Simulation summary

compound, space group, method, result
ZrGeO4, Cmmm, vdW-DF-cx, cell volume 136.5 Å³; number of formula units Z 2; volume per atom 11.38 Å³
CuGaTe2, R3m, optB88-vdW, volume of the conventional unit cell (hexagonal axes) 300.1 Å³; number of atoms in the cell 12
AgGdTe2, P3m1, DFT-r2SCAN, unit cell volume (Z = 1) 129.2 Å³; volume per atom 32.31 Å³
Sr3OS2, C2/c, DFT-r2SCAN, cell volume (Z = 4) 584.6 Å³
Ta2NbWC4, R3m, DFT-r2SCAN, "unit-cell volume (hexagonal axes, 24 atoms) 262.8 Å³"
Hf3ZrSe8, P-42m, DFT-PBE, unit-cell volume 288.3 Å³; number of formula units Z 1; volume per atom 24.03 Å³
Ir7Be4Si3, R-3m, DFT-r2SCAN, volume of the conventional unit cell (hexagonal axes) 490.1 Å³; number of atoms in the cell 42; volume per atom 11.67 Å³
PdCrO2, R-3m, r²SCAN0, conventional cell volume (hexagonal axes) 133.0 Å³; number of formula units Z 3; volume per atom 11.08 Å³
La3Au2Ag3, P-62m, PET-MAD-S 1.6 (machine-learned potential), conventional cell volume 204.9 Å³; number of formula units Z 1
Ga2AlP2Sb, P3m1, DFT-PBEsol, unit cell volume (Z = 1) 137.3 Å³
Ta3Ir2PdGaAl2, Amm2, DFT-PBEsol, unit-cell volume (18 atoms) 277.9 Å³
NiPdMn2Co4O8, C2/m, DFT-PBE, unit-cell volume 329.4 Å³; number of atoms in the cell 32; volume per atom 10.29 Å³
Cu2GaAlS4, I-4, DFT-r2SCAN, volume of the unit cell 295.7 Å³; number of atoms in the cell 16; volume per atom 18.48 Å³
V6AlGe, Pm-3, MACE-MPA-0 (machine-learned potential), unit cell volume 107.8 Å³; number of formula units Z 1
MnPdNi3, C2, MACE-MPA-0 (machine-learned potential), conventional cell volume 124.5 Å³; number of atoms in the cell 10; volume per atom 12.45 Å³
Y2W2O9, P-1, DFT-PBEsol, volume of the unit cell (26 atoms) 315.5 Å³